Calculated properties

## LaCe2SnO [#123]
DFT (r2SCAN) results
remark: another spin order may be lower
magnetic moment: 2.57 μB per formula unit

## HfFeIr2Co2Ga2 [P-4m2]
DFT (PBEsol) results
remark: another spin order may be lower
net moment: 3.89 μB/formula unit

## Ru4IrRhCo8 [#6]
MVS results
remark: doubtful: the run may have ended in a false, metastable or unconverged electronic or spin state; another spin order may be lower
total spin moment: 16.63 μB per formula unit

## HfWTe [#129]
DFT (r2SCAN) results
net magnetic moment: 0.00 μB/formula unit

## Sc2NiAs2 [#186]
DFT (r2SCAN) results
total spin moment: 0.00 μB/formula unit

## CuZrNS [#31]
DFT (r2SCAN) results
total spin moment: 0.00 μB per formula unit

## K3AuGe4 [Pmmn]
DFT (r2SCAN) results
total spin moment: 0.00 μB/formula unit

## β-zinc diphosphide
DFT (r2SCAN) results
magnetic moment per formula unit: 0.00 μB

## MnIr3Pt2Cu2 [P4/mmm]
DFT (r2SCAN) results
magnetic moment: 0.00 μB/formula unit

## TiO(SO4) [Cc]
DFT (r2SCAN) results
total magnetic moment: 0.00 μB per formula unit

## RbGdTe4 [P4/nbm]
PBEsol+SOC results
remark: other calculations of this phase find no net moment
magnetic moment per formula unit: 6.89 μB

## Li4MgP2 [#160]
LAK results
magnetic moment per formula unit: 0.00 μB

## Sn3PS4Cl3 [#146]
HSE06+D3 results
magnetic moment per formula unit: 0.00 μB

## antiperovskite Co3MgC [Pm-3m]
WC results
remark: other calculations of this phase find no net moment
total magnetic moment: 0.84 μB per formula unit

## Li2HgBr2 [I4/mmm]
r2SCAN+rVV10 results
total spin moment: 0.00 μB per formula unit

## TlSbO3 [#148]
DFT (r2SCAN) results
magnetic moment: 0.00 μB/formula unit

## HfIrSn [#189]
DFT (PBE) results
magnetic moment per formula unit: 0.00 μB

## BaCo3Pb2 [#191]
LDA (VWN) results
remark: doubtful
total spin moment per formula unit: 0.40 μB

## MgZnFe2F10 [#5]
LAK results
remark: not the ground state
magnetic moment: 10.00 μB/formula unit

## Cr(SO4)Cl [C2/c]
r2SCAN+U results
total magnetic moment: 0.00 μB per formula unit

## LuAcS3 [Pnma]
DFT (PBEsol) results
total magnetic moment per formula unit: 0.00 μB

## Lu5Si4 [#62]
DFT (r2SCAN) results
magnetic moment per formula unit: 0.00 μB

## Ba2LaSbO6 [#225]
DFT (r2SCAN) results
net magnetic moment: 0.00 μB per formula unit

## GaBF4 [#121]
r2SCAN+rVV10 results
total magnetic moment: 0.00 μB per formula unit

## ytterbium nickel borocarbide [#139]
DFT (r2SCAN) results
magnetic moment: 0.00 μB/formula unit

## Rb2KCuF6 [Fm-3m]
DFT (r2SCAN) results
total magnetic moment: 0.00 μB/formula unit

## CrAs3O6 [#46]
r2SCAN+U results
total magnetic moment: 0.00 μB per formula unit

## Mg2Ni3Rh [#166]
DFT (r2SCAN) results
total magnetic moment: 0.39 μB per formula unit

## V2AsO5 [#141]
PBE+U results
remark: another spin order may be lower
total magnetic moment: 5.00 μB per formula unit

## LiNb8O10 [#25]
DFT (r2SCAN) results
magnetic moment: 0.00 μB per formula unit

## Y3Fe2Zn [#123]
DFT (PBEsol) results
remark: doubtful: it relaxed to a cell whose proportions differ from the given one's by over 8%; another spin order may be lower
net moment: 2.48 μB/formula unit

## Mg4MnCd3S4Te4 [#8]
DFT (r2SCAN) results
remark: another spin order may be lower
magnetic moment per formula unit: 5.00 μB